Simulation summary

r2SCAN run on HgS (space group I-4m2, No. 119) finished: C44 = 22.68 GPa, ν (Hill average) = 0.385, speed of sound (longitudinal, polycrystalline) = 3.249 km/s, aggregate shear-wave velocity V_S = 1.406 km/s, θ_D from elastic constants = 159.3 K; vs lab value: HgS (cinnabar, P3121): longitudinal speed of sound = 2.4 km/s, transverse speed of sound = 1.27 km/s; HgS (phase not stated): Debye temperature = 152 K (calorimetric, extrapolated to 0 K)